First-principles data

* Fe2TiO5 (ferric titanate) (C2/c): GW (G0W0@r2SCAN) calculated band gap E_g 2.68 eV; vs measured: Fe2TiO5 (pseudobrookite, Cmcm): band gap = 2.3 eV (single crystal, approximate value)
* C3H5NSe2 (P-1), lattice parameters set to C3H5NS2 values: HSE06+D3(BJ) calculated band gap E_g 3.03 eV
* NbS2 (niobium disulfide) (R-3m): r2SCAN+D3(BJ) calculated band gap E_g 0.00 eV; vs measured: NbS2 (phase not stated): band gap = 0 eV (a metal, no gap)
* BiN2F3 (P21/m): HSE06 hybrid DFT calculated band gap E_g 6.31 eV
* AgSbSe (Pnma): HSE06 hybrid DFT calculated band gap E_g 0.61 eV
* Pt3Ga2S2 (R-3m): r2SCAN meta-GGA calculated band gap E_g 0.00 eV
* Mg2ZrTaN4 (Imma), Imma ordered phase, 62% dissimilar pairs: HSEsol+SOC calculated band gap E_g 0.00 eV
* AuAlS2 (C2/c): r2SCAN+SOC calculated band gap E_g 0.97 eV
* Ag7BiSe6 (R3): HSE06 hybrid DFT calculated band gap E_g 0.00 eV
* Al5P2As3 (Imm2), on the lattice of Ga5P2As3: HSE06 hybrid DFT calculated band gap E_g 2.11 eV
* CdGa2S4 (P-42m): HSE03 calculated band gap E_g 2.62 eV; vs measured: CdGa2S4 (defect chalcopyrite, I-4): band gap = 3.44 eV (298 K)
* Mg2AlNbO6 (Fm-3m): DD-RSH-CAM calculated band gap E_g 4.03 eV